Simulation summary

Ta2Sn3Te10 (space group P-3m1) | HSE06+D3(BJ) | N(E) within ~0.4 eV of E_F 0.355 states/eV per atom
hafnium carbide Hf6C5 (space group R-3m, No. 166), neutral missing Hf atom (site 3 of 3), calculated in a cell of 33 atoms | HSE06 | N(E) within ~0.4 eV of E_F 0.264 states/eV per atom